Simulation summary

Calculations on HfMn$_{2}$Ga$_{5}$ (No. 139) (ferromagnetic (100) sheets with alternating magnetization) with PBEsol yield a V/N of 14.9 Å³/atom. With r²SCAN+rVV10, we obtain for FrCuUSe$_{3}$ (No. 63) an occupation n_3d per Cu atom of 9.7, a DOS-weighted average of E − E$_{VBM}$ over occupied Cu 3d states of -2.26 eV, an occupation n_6d per U atom of 2.4, an occupation n_5f per U atom of 2.9, a DOS-weighted average of E − E$_{VBM}$ over occupied U 5f states of -0.67 eV and an occupation n_4p per Se atom of 4.6. Calculations on ScZrNi$_{4}$Al$_{2}$ (No. 187) with r2SCAN yield a density of electronic states g(E) within roughly 0.2 eV on either side of the Fermi level of 0.718 states/eV per atom. Calculations on MgCu$_{2}$B$_{2}$ (No. 139) with r2SCAN yield a resistivity ρ at 300 K of 15.7 μΩ cm. With r²SCAN+SOC, we obtain for p-type conduction in LiSr$_{2}$Si$_{3}$ (No. 70) (remark: The undoped crystal's own electrons and holes change the coefficient by 10 μV/K or more up to 10²⁰ per cm³ at 300 K, up to 10²⁰ at 600 K and up to 10²¹ at 900 K, and the second set's often at heavier doping and lower temperature too. Those values, of which some even have their sign reversed, hang on the gap, and on giving electrons and holes the same relaxation time. r2SCAN usually makes a gap too narrow. HSE06 gives these bands no gap) a maximum PF/τ at 300 K of 8.2 ×10¹⁰ W/(m K² s), a maximum PF/τ at 600 K of 12 ×10¹⁰ W/(m K² s) and a maximum PF/τ at 900 K of 6.8 ×10¹⁰ W/(m K² s). With r2SCAN, we obtain for LaGaAl2 (Cmcm) an ε″ (interband, 0.5 eV) of 35, an ε″ (interband, 0.75 eV) of 34, an ε″ (interband, 1 eV) of 40, an ε″ (interband, 1.25 eV) of 37, an ε″ (interband, 1.5 eV) of 41 and an ε″ (interband, 2 eV) of 29. With LDA, we obtain for Sc$_{2}$S$_{2}$Te (No. 71) (ε$_{biax}$ = +3% in the (100) plane) a calculated minimum vertical band gap of 1.094 eV. With r²SCAN+rVV10, we obtain for RbGaS$_{2}$ (No. 15) (calculated at 300 K) an a-axis lattice thermal conductivity of 1.4 W/(m·K), a b-direction phonon thermal conductivity k$_{ph}$ of 1.4 W/(m·K) and a lattice thermal conductivity along the c axis of 0.74 W/(m·K). Calculations on ordered HgTe$_{0.75}$Se$_{0.25}$ (No. 6) with HSE06+D3(BJ) yield a formation energy of -0.18 eV/atom. With HSE06+D3, we obtain for SO$_{2}$ (sulfur dioxide) (No. 41) (-1% [010] uniaxial strain) a maximum first-shell S–neighbour separation r$_{max}$ of 1.423 Å and a strain averaged over the two transverse directions of 0.303 %. Calculations on BiInBr$_{6}$ (No. 5) with r²SCAN+rVV10 yield a V/N of 33.2 Å³/atom. Calculations on AgCuFeO4 (C2/m) with r²SCAN+U yield a formation energy of -0.84 eV/atom. With PET-MAD-S 1.6 (machine-learned potential), we obtain for HfIrCu (Cmcm) (-1.5% biaxial strain in the (010) plane) a ΔE vs. the undeformed cell of 6.584 meV/atom and a mean in-plane stress σ$_{∥}$ (positive = tensile) of -4.308 GPa. With r2SCAN, we obtain for HfPdZn$_{11}$ (No. 12) (remark: metallic, and in good metals electrons carry most of the heat) a Pugh's ratio B/G of 2.04, a speed of longitudinal sound waves of 4.64 km s⁻¹, a transverse speed of sound of 2.53 km s⁻¹, an average sound speed v$_{avg}$ of 2.82 km s⁻¹, a Debye temperature θ$_{D}$ of 344 K and a κ$_{min}$ of 0.90 W/(m·K). With r2SCAN, we obtain for RbReO$_{3}$S (No. 14) an electron effective mass m* of 5.80 m_e. Calculations on Fe$_{5}$Co$_{2}$ (No. 166) with r2SCAN yield a log-log slope of magnetic moment versus volume of 0.40 and a K of 196 GPa. With r2SCAN, we obtain for the (100) face of SrPd$_{2}$ZnAl (No. 119) (film thickness 4.2 Å) (remark: doubtful) a work function φ of 3.41 eV. Calculations on V6W5Al (Cmmm) with r2SCAN yield a mean Bader effective charge Q$_{B}$ of V of 0.70 e, a mean Bader effective charge Q$_{B}$ of W of -0.91 e and a mean Bader effective charge Q$_{B}$ of Al of 0.36 e. With GLLB-SC, we obtain for Sr2Ca2As2S (I4/mmm) a directionally averaged hole effective mass (harmonic mean) of 0.503 m_e. With r2SCAN, we obtain for Sc2HfB6 (P6/mmm) a mean Bader atomic volume of scandium of 9.2 Å³, a mean Bader atomic volume of hafnium of 12.0 Å³ and a mean Bader atomic volume of boron of 9.9 Å³. Calculations on KHCO$_{2}$ (potassium formate) (No. 63) with r2SCAN yield a shear modulus of 11.1 GPa, a Young's modulus of 28.8 GPa, a Poisson's ratio of 0.29, a mass density of 2.04 g/cm3, a K of 22.4 GPa and a universal anisotropy index A^U of 0.43. Calculations on NaBiMgBr$_{6}$ (No. 163) with r²SCAN+rVV10 yield a mean Bader atomic volume of sodium of 9.9 Å³, a mean Bader atomic volume of bismuth of 21.9 Å³, a mean Bader atomic volume of magnesium of 5.9 Å³ and a mean Bader atomic volume of bromine of 39.1 Å³. With PBEsol, we obtain for MgVO3 (Cmcm) (+1.6% biaxial strain in the (100) plane, other dimensions held) a softest optical mode frequency at q = 0 (negative if unstable) of 105.4 cm^-1. Calculations on SrAg$_{3}$Mn$_{4}$O$_{12}$ (No. 204) with r²SCAN+U yield an EFG tensor eigenvalue V$_{zz}$ for Ag of -7.53 ×10²¹ V/m², a silver electric field gradient (EFG) asymmetry parameter of 0.40, an EFG tensor eigenvalue V$_{zz}$ for Sr of 0.00 ×10²¹ V/m², an EFG tensor eigenvalue V$_{zz}$ for Mn of -0.70 ×10²¹ V/m², a manganese electric field gradient (EFG) asymmetry parameter of 0.00 and a modulus of the manganese nuclear quadrupole coupling e²Qq/h of 5.57 MHz. Calculations on AgCuF$_{6}$ (No. 148) with r²SCAN shifted to the HSE06 gap yield a n(E ⊥ c) at 589 nm of 2.49 and an index of refraction for c-polarized light (589 nm) of 2.61. With r²SCAN+rVV10, we obtain for C$_{9}$H$_{6}$O$_{4}$ (No. 14) a V/N of 9.1 Å³/atom. With r2SCAN, we obtain for Ba$_{2}$Mg$_{4}$InSn$_{3}$ (No. 115) a wavelength of the dip in reflectivity of 680 nm and a dip reflectivity R$_{dip}$ of 40 %. With r2SCAN, we obtain for La$_{2}$NiZn$_{5}$ (No. 63) a D(E$_{F}$) of 0.62 per eV per atom. With r2SCAN, we obtain for ordered Hf$_{0.5}$Ti$_{0.5}$Mn$_{2}$ (No. 160) a site-projected magnetic moment of Hf of -0.37 Bohr magnetons and a site-projected magnetic moment of Ti of -1.01 Bohr magnetons. Calculations on Mg14Ti7O12N9 (P-3m1) with r2SCAN yield a smallest principal plasma frequency ħω_p of 0.00 eV, a principal plasma energy ratio ħω_p,mid/ħω_p,max of 1, an α$_{sol}$ (flat surface) of 62 %, a luminous transmittance in daylight (200 nm film) of 8 %, a −Re(ε)/Im(ε) at a wavelength of 555 nm of 0.00 and an optical reflectance for 555 nm light of 11 %. Calculations on Sc6SiSe5 (C2/m) with r2SCAN yield an ε″ (interband, 3 eV) of 6.2 and an ε″ (interband, 5 eV) of 7.6. Calculations on K2PtCl3F (Amm2) with HSE06 yield a calculated electronic band gap of 3.23 eV.